According to r2SCAN meta-GGA, Hg5CdS3Se3 in P3m1 (on the lattice of Hg5ZnS3Se3) has a mean nearest-neighbour (NN) spacing of 2.569 Å and a Cd-site bond length averaged over the 4 nearest neighbours of 2.586 Å. At the r²SCAN+rVV10 level, aluminium tetraoxycarbide in Cmc21 shows a G-modulus of 72 GPa and a Young's modulus E of 185 GPa. According to r²SCAN+rVV10, the (001) surface of Na3SI in Pnma has a surface energy σ of 0.38 J/m^2. According to r²SCAN shifted to the HSE06 gap, K2NpTa3O12 in R-3m has a long-wavelength index of refraction of 2.02, an optical permittivity ε_opt of 4.08, a 589 nm refractive index of 2.10, a static electronic birefringence of 0.008, a Δn(589 nm) of 0.020 and a direct absorption onset at α = 1 μm⁻¹ of 3.45 eV. At the HSE06 hybrid DFT level, Y2Ag2Ga in Cmmm shows an atomic volume of 22.6 A^3/atom. According to r2SCAN meta-GGA, L12 Ni3Pt in Pm-3m has an average energy of a set of vacancies of 1.36 eV. According to r²SCAN+rVV10 with HSE06 band edges, Te on the Se site (TeSe) in Cu3Ga3Te4Se2 in C2 (site 2b at 0 0.75 0.5, in the growth that favours it most) has an energy of defect formation with the Fermi level at the gap centre of -0.09 eV. According to r2SCAN meta-GGA, Rh3AuAl4 in P4/mmm has a D(EF) with spin-orbit interaction of 0.24 per eV per atom.